PbY3C [Pm-3m] by r2SCAN -> ε_2 at 0.5 eV excluding the intraband (Drude) term 1.1, ε_2 at 0.75 eV excluding the intraband (Drude) term 4.2, ε_2 at 1 eV excluding the intraband (Drude) term 15, ε_2 at 1.25 eV excluding the intraband (Drude) term 15, ε_2 at 1.5 eV excluding the intraband (Drude) term 21, ε_2 at 2 eV excluding the intraband (Drude) term 17